Computed values

GaSnIrS2 (space group Cm) was studied in HSE06, where its calculated E_g^dir equals 1.39 eV.
K2AgPbF8 (space group P-1) was studied in HSE06, where its calculated E_g^dir equals 3.59 eV and its calculated energy gap including spin-orbit interaction equals 2.77 eV.
Within HSE06, Gd2SeCl4 (space group C2/c) is found to have a calculated E_g^dir of 4.03 eV.
Rb2Cu2HgCl6 (space group C2/m) was studied in HSE06, where its calculated E_g^dir equals 1.54 eV, its calculated energy gap including spin-orbit interaction equals 1.53 eV and its calculated minimum vertical band gap in the presence of SOC equals 1.53 eV.
CdNiSnO4 (space group Imma) was studied in HSE06, where its calculated E_g^dir equals 2.08 eV and its calculated energy gap including spin-orbit interaction equals 2.08 eV.
Ba4Ga4SnSe12 (space group P-42_1c) (based on the r²SCAN-rVV10 crystal structure) was studied in mBJ, where its calculated E_g^dir equals 2.17 eV. As measured, it has a band gap of 2.16 eV (tetragonal).
Within r²SCAN, Ge3N4 (germanium nitride) (space group P2_1/c) is found to have a calculated E_g^dir of 2.30 eV.
Within r²SCAN+rVV10, BiFeInTe4 (space group P2_1/c) is found to have a calculated E_g^dir of 0.56 eV.
C12H16Cl3N8Ru (space group C2/c) was studied in HSE06, where its calculated E_g^dir equals 2.06 eV.
Within HSE06, Li3NdPm2Te6 (space group C2/m) (remark: 4f levels left out) is found to have a calculated E_g^dir of 2.03 eV, a calculated energy gap including spin-orbit interaction of 1.09 eV and a calculated minimum vertical band gap in the presence of SOC of 1.97 eV.
Within HSE06, SrNb2N4 (space group P21/c) is found to have a calculated E_g^dir of 3.44 eV, a D_calc of 4.56 g/cm^3 and an energy relative to the most stable decomposition products of -16 meV atom⁻¹.
Within r²SCAN+rVV10, C2H8Cl3CuN (space group P-1) is found to have a calculated E_g^dir of 1.15 eV.
Within r²SCAN, TlBaI3 (space group Cmcm) is found to have a calculated E_g^dir of 3.91 eV.
Within HSE06, Cs2KYCl6 (space group P2_1/c) is found to have a calculated E_g^dir of 6.78 eV and a calculated energy gap including spin-orbit interaction of 6.73 eV.
CeGa3(BO3)4 (space group R32) was studied in HSE06, where its calculated E_g^dir equals 4.61 eV.
Cs3ScU2Se6 (space group C2/m) was studied in HSE06, where its calculated E_g^dir equals 0.80 eV.